Calculated properties

| formula | symmetry | case | functional | midgap formation energy [eV] |
|---|---|---|---|---|
| LaAg₃P₂S₈ | C2/c | silver self-interstitial, at the allowed chemical potentials that minimize its formation energy | r2SCAN with HSE06 band edges | 0.83 |